First-principles data

DFT-r2SCAN gives Ca4PdPt in C2/c a Fermi-level DOS projected onto Ca 3d orbitals (per eV per Ca atom) of 0.33, a Fermi-level DOS projected onto Pd 4d orbitals (per eV per Pd atom) of 0.093 and a Fermi-level DOS projected onto Pt 5d orbitals (per eV per Pt atom) of 0.079.

DFT-r2SCAN predicts that NiPd2Au in R-3m has a Fermi-level DOS projected onto Ni 3d orbitals (per eV per Ni atom) of 0.60, a Fermi-level DOS projected onto Pd 4d orbitals (per eV per Pd atom) of 0.43 and a Fermi-level DOS projected onto Au 5d orbitals (per eV per Au atom) of 0.097.